[r2SCAN] hexagonal intermetallic Mg3PdCu2In3 [No. 189]: bare Drude plasma energy = 6.01 eV, minimum unscreened plasma energy over polarizations = 5.85 eV, lowest plasmon energy = 11.69 eV, −Re(ε)/Im(ε) at a wavelength of 633 nm = 0.61, percentage of solar radiation absorbed by an opaque slab = 23 %, visible light transmittance of a 10 nm film = 18 %
[HSE06] spinel MnIn2O4: calculated smallest direct band-gap energy E_g,dir = 2.38 eV